Calculated properties

C8H9CoNO6 (space group P-1), (010) surface, ending in H over H, O and H
functional: r²SCAN+rVV10
outward displacement of the outermost H atoms relative to the slab centre: -0.49 Å

CuMnO8P2(010) surface (space group P2_1/m, No. 11), top layer O, then O, CuMnP2O4 and 2 O
functional: r²SCAN
outward displacement of the outermost O atoms relative to the slab centre: -0.24 Å

InNi2Zr2(100) surface (space group P4/mbm, No. 127), top layer Zr, then Ni
functional: r²SCAN
outward displacement of the outermost Zr atoms relative to the slab centre: -0.20 Å

BaO7S2(101) surface (space group P-1, No. 2), top layer O, then O
functional: r²SCAN
outward displacement of the outermost O atoms relative to the slab centre: -0.01 Å